Calculated properties

Calculations on CrRu₃ (No. 221) with MACE-MPA-0 (machine-learned potential) yield a volume of the conventional unit cell (4 atoms) of 54.20 Å³ and a volume per atom of 13.55 Å³.
With r2SCAN+D3(BJ), we obtain for AlNaSi (No. 194) a volume of the conventional unit cell (Z = 2) of 136.5 Å³.
Calculations on MgNi₂Sb₂Ti (No. 122) with r2SCAN meta-GGA yield a volume of the conventional unit cell of 422.6 Å³, a number of formula units Z of 4 and a volume per atom of 17.61 Å³.
Calculations on AsTeTi (No. 12) with r2SCAN meta-GGA yield a volume of the conventional unit cell of 243.7 Å³ and a number of atoms in the cell of 12.